Within HSE06, monoclinic NbLi5O5 in C2/m is found to have an atomic volume of 9.6 Å3/atom. Within r2SCAN, rhombohedral Ir9LaCa2 in R-3m is found to have a La quadrupolar coupling constant CQ (absolute value) of 63.2 MHz and a La NQR frequency ν_NQR (highest line) of 13.5 MHz. monoclinic CoFe2 in C2/m was studied in r²SCAN+SOC, where its Co orbital moment for magnetization along the b axis equals 0.066 μB. Within r2SCAN, trigonal Sn2TaTi3C2 in P3m1 is found to have a Ti–C nearest-neighbor distance of 2.14 Å, a Ta–C nearest-neighbor distance of 2.20 Å and a Ti–Sn nearest-neighbor distance of 2.94 Å. tetragonal InAu2MgBa in I-4m2 was studied in r2SCAN, where its Mg quadrupolar coupling constant CQ (absolute value) equals 1.64 MHz, its Mg NQR frequency ν_NQR (highest line) equals 0.493 MHz, its Vzz at the In nucleus equals -3.93 ×10²¹ V/m², its (Vxx − Vyy)/Vzz at the In site equals 0.00, its In quadrupolar coupling constant CQ (absolute value) equals 73.4 MHz and its In NQR frequency ν_NQR (highest line) equals 12.2 MHz. Within r2SCAN, MoPO4 in Pnma is found to have a rigidity modulus of 74 GPa and a Young's modulus of elasticity of 185 GPa. orthorhombic Na2CuO4H4 in Pna2_1 was studied in r²SCAN+U, where its mean atoms-in-molecules (AIM) basin volume for Na equals 8.0 Å^3, its mean atoms-in-molecules (AIM) basin volume for Cu equals 10.5 Å^3, its mean atoms-in-molecules (AIM) basin volume for O equals 15.6 Å^3 and its mean atoms-in-molecules (AIM) basin volume for H equals 2.4 Å^3. orthorhombic V2LaSr3O8 in Amm2 was studied in r²SCAN+U, where its total magnetic moment per atom equals 0.00 μB per atom. Within rVV10, tellurium-site silver in beta-GaTe (1/16 substitution) is found to have a ΔE_sub of 1.92 eV. Within rVV10, orthorhombic ZnAgCl3 in Cmc2_1 is found to have a minimum optical phonon frequency ω_min at the Γ point (imaginary modes negative) of 19.11 cm^-1. triclinic C2H9N4O4PS in P-1 was studied in r²SCAN+rVV10, where its H–N nearest-neighbor distance equals 1.01 Å, its H–O nearest-neighbor distance equals 1.01 Å, its C–N nearest-neighbor distance equals 1.31 Å, its P–O nearest-neighbor distance equals 1.51 Å and its C–S nearest-neighbor distance equals 1.69 Å. cubic Ga3FeBa in Pm-3m was studied in r2SCAN, where its average QTAIM charge of Ba equals 1.07 e, its average QTAIM charge of Fe equals -0.33 e and its average QTAIM charge of Ga equals -0.24 e. orthorhombic Sn2Co3CuS8 in Imm2 (at 600 kelvin) was studied in r2SCAN (remark: metallic, and in good metals electrons carry most of the heat; the lattice part leaves out scattering by electrons, so may be too high), where its grain-interior phonon thermal conductivity parallel to a at 100 nm grain size equals 2.1 W/m·K, its κL ∥ b (within one 100 nm grain) equals 2.2 W/m·K and its phonon thermal conductivity in the c direction inside one 100 nm grain equals 2.0 W/m·K. rhombohedral Sn2AgSb in R-3m was studied in r²SCAN+rVV10, where its C11 equals 86.8 GPa, its C12 equals 41.5 GPa, its C13 equals 56.0 GPa, its C33 equals 67.8 GPa, its C44 equals 41.6 GPa and its C14 equals 21.7 GPa. Cs2SrInSb2 in Ibam was studied in r²SCAN+rVV10, where its position of the reflectivity dip equals 440 nm and its reflectance R(λ_dip) equals 30 %. tetragonal RuUSb2 in P4/nmm was studied in r2SCAN, where its optical reflectivity R at 450 nm equals 51 %, its optical reflectivity R at 550 nm equals 55 %, its optical reflectivity R at 633 nm equals 58 % and its optical reflectivity R at 650 nm equals 58 %. Y2Ru2Ge2C in C2/m was studied in r2SCAN, where its σ_abs/V for a small spherical nanoparticle in water at λ = 400–700 nm equals 14 μm²/μm³ and its σ_abs/V for a small spherical nanoparticle in water at λ = 700–1350 nm equals 6.3 μm²/μm³. Within r²SCAN+rVV10, a film of Ba(110) on C-terminated Ti3AlC(111) is found to have an ideal work of separation of 2.02 J/m^2, a work of adhesion Wad (at most 2γ_metal) of 0.798 J/m^2, a Young–Dupré contact angle of 0 deg and an interfacial distance of 1.85 Å. Within HSE06, a 2D form of BiSF is found to have a unit-cell parameter a of 3.913 Å and a thickness excluding van der Waals radii of 2.497 Å. Within r²SCAN+rVV10, P63/mmc Tm(10-10) on P-3m1 Pr2O3(01-11) is found to have a shortest nearest-neighbor distance across the interface of 2.10 Å and an interface dipole of 1.62 eV. triclinic InHg2CsCl4 in P1 was studied in r²SCAN+rVV10 shifted to the HSE06 gap, where its static refractive index n(0) equals 1.98, its high-frequency dielectric constant equals 3.91, its n(589 nm) equals 2.07, its long-wavelength Δn equals 0.144, its birefringence value (Δn) at λ = 589 nm equals 0.220 and its Abbe's number equals 12. Within r2SCAN, monoclinic ZrHfMg2N4 in P2/m (at 600 kelvin) is found to have a grain-interior phonon thermal conductivity parallel to a at 100 nm grain size of 3.1 W/m·K, a κL ∥ b (within one 100 nm grain) of 5.4 W/m·K and a phonon thermal conductivity in the c direction inside one 100 nm grain of 4.6 W/m·K. A 2D form of rhombohedral NiSeS in R-3m (2 ML) was studied in r²SCAN+rVV10, where its cleavage energy Ecl equals 0.50 J/m^2. Within HSE06+SOC, monoclinic HgAg2SiTeSe3 in Cm is found to have an undoped Seebeck coefficient along the best-conducting direction at 600 K of -238 μV K⁻¹, an undoped Seebeck coefficient along the best-conducting direction at 900 K of -157 μV K⁻¹, a Seebeck coeff. (intrinsic, 2nd most conductive direction, 600 K) of -542 μV K⁻¹, a Seebeck coeff. (intrinsic, 2nd most conductive direction, 900 K) of -382 μV K⁻¹, a zero-doping Seebeck coefficient at 600 K in the third most conductive principal direction of -618 μV K⁻¹ and a zero-doping Seebeck coefficient at 900 K in the third most conductive principal direction of -411 μV K⁻¹. Fm-3m Pd(111) on F-43m BeSe(111)A was studied in r²SCAN+rVV10 (remark: this method failed a lab check: work of separation), where its ideal work of separation equals 1.53 J/m^2. Within r²SCAN+rVV10, orthorhombic PaPtRbTe3 in Cmcm is found to have an energy above hull (E_hull) of 24 meV/atom, an energy of cohesion of 4.57 eV/atom, a mass per unit volume of 7.80 g cm⁻³ and a ΔEf with SOC of -1.006 eV/atom. Phosphorus-site carbon in monoclinic In3AsP2 in Cc (on the 4a site, fractional coordinates 0.38, 0.42, 0.13) was studied in r²SCAN+rVV10 with HSE06 band edges, where its trap level Et − Ev (-/0) equals 0.03 eV and its trap depth Ec − Et (-/0) equals 1.04 eV. Within r2SCAN, tetragonal PbTiO3 in P4mm is found to have an energy above hull (E_hull) of 0.0 meV/atom, an energy of cohesion of 5.75 eV/atom, a mass per unit volume of 7.60 g cm⁻³ and a ΔEf with SOC of -2.479 eV/atom. Experimentally, PbTiO3 (P4mm) has a density of 7.9 g/cm³ (single crystal) and a formation enthalpy of -2.4765 eV/atom (298 K). Within r²SCAN+U shifted to the HSE06 gap, NaAlVCl6 in P-31c is found to have an absorption threshold for vertical transitions at α = 1 μm⁻¹ of 4.39 eV, a computed absorption edge offset above Eg of 0.11 eV, an absorption threshold for vertical transitions at α = 10 μm⁻¹ of 6.63 eV, a coefficient of direct absorption for 589 nm light of 0.00 per μm and an ideal solar cell efficiency for a 0.5 μm thick absorber with direct absorption only of 0.0 %. Within r2SCAN, tetragonal IrRuGdSi2 in I-4m2 is found to have a total magnetic moment per atom of 0.00 μB per atom. Within r²SCAN+U, monoclinic AgWP2O8 in C2/m is found to have a Vzz at the Ag nucleus of -16.7 ×10²¹ V/m², a (Vxx − Vyy)/Vzz at the Ag site of 0.10, a Vzz at the W nucleus of -28.1 ×10²¹ V/m², a (Vxx − Vyy)/Vzz at the W site of 0.37, a Vzz at the P nucleus of -4.75 ×10²¹ V/m² and a (Vxx − Vyy)/Vzz at the P site of 0.20. Within r²SCAN+rVV10, an orthorhombic BaSiN2(010)/tetragonal Zr3GeO8(101) junction is found to have an ideal work of separation of 0.895 J/m^2, a shortest nearest-neighbor distance across the interface of 2.32 Å and an interface dipole of -1.73 eV.